First-principles data

Formula & Space group & Method & Remark & Ratio of maximum to minimum directional lattice thermal conductivity at 300 K from the Boltzmann transport equation with r2SCAN+U & Lattice thermal conductivity along the least conductive direction at 300 K (BTE, r2SCAN+U) [W/m·K] & Orientation-averaged phonon thermal conductivity at T = 300 K from r²SCAN+U Boltzmann transport calculations [W/m·K] \\
\hline
tetragonal Bi$_2$NiO$_6$ & P4$_2$/mnm & Boltzmann equation in r2SCAN+U & without scattering by spins & 1.05 & 10.69 & 10.86 \\